Simulation summary

* NaMn2CuAs2 [#59]: a test of r²SCAN's magnetic order (no splitting calculated) mean AM spin splitting at the HSE06 level 0.000 eV
* BeCr3O6 [#4]: r²SCAN+U average volume per atom 9.2 Å³/atom
* PtHf2Se6 [P-3m1]: r²SCAN+D4 mass density 7.73 g/cm³, E_compound − E_competing phases 3 meV per atom
* Pb2MgUO6 [#14]: r2SCAN formation energy per atom -2.42 eV/atom
* SnSTe [#156]: PBE+D3(BJ) a-axis lattice constant 3.865 Å, unit-cell edge length c 12.28 Å
* antimony oxybromide [#63]: r²SCAN+D4 net magnetic moment μ 0.00 μB/atom
* Li2CrO4 [Cmcm]: r2SCAN mass density 2.89 g/cm³, E_compound − E_competing phases 26 meV per atom, cohesive energy of the solid 4.69 eV/atom [observed: Li2CrO4 (phenacite structure, R-3): density 2.426 g/cm³]
* RbPb2Nb3O10 [#7]: r2SCAN net magnetic moment μ 0.00 μB/atom
* RuSeS [#198]: r²SCAN+rVV10 formation energy per atom -0.63 eV/atom
* Sr3Co4Ge4 [I-43m]: r2SCAN mass density 6.22 g/cm³, cohesive energy of the solid 3.96 eV/atom, total density of states (TDOS) at E_F 0.271 per eV per atom
* chromium sulfide bromide [#59], start: HSE06: G₀W₀@HSE06 QP energy gap E_g from HSE06-based G0W0 2.57 eV, smallest same-spin direct gap from G0W0 on top of HSE06 2.60 eV, exchange splitting of the conduction band minimum from G0W0 on top of HSE06 0.95 eV, energy separation between spin-up and spin-down valence band maxima from one-shot GW on HSE06 0.25 eV [observed: band gap 1.5 eV (single crystal, direct, approximate value)]
* Zr3N2S [#194]: r²SCAN+rVV10 average volume per atom 13.7 Å³/atom